DFT-PBEsol run on cubic Ga₄Ti (Im3̄m) finished: cell volume V = 206.6 Å³, number of atoms in the cell = 10, volume per atom = 20.66 Å³
HISS run on orthorhombic AgSr₂ (Pnnm) finished: cell volume V = 273.0 Å³, number of formula units Z = 2
DFT-r2SCAN run on orthorhombic Bi₄Pb₃Pd₃ (Cmcm) finished: cell volume V = 1066 Å³, number of atoms in the cell = 40
r2SCAN+U+rVV10 run on monoclinic CdCl₄Co (C2/m) finished: cell volume V = 273.8 Å³, number of formula units Z = 2, volume per atom = 22.82 Å³
BEEF-vdW run on orthorhombic BaCuGe₃ (Fmm2) finished: cell volume V (20 atoms) = 442.9 Å³
DFT (LDA) run on Li4ClF3 (Pm-3m) finished: cell volume V (Z = 1) = 79.89 Å³
DFT-PBEsol run on ZrNbN2 (P-3m1) finished: cell volume V (Z = 1) = 45.60 Å³
DFT-PBEsol run on BiSb (R3m) finished: cell volume V (hexagonal axes, 6 atoms) = 194.2 Å³, volume per atom = 32.37 Å³